Computed values

Task: estimate the SevenNet-0 (machine-learned potential) result for Co₃Ge₂ [P6̄m2, No. 187].
Answer: unit cell volume 65.13 Å³ and number of formula units Z 1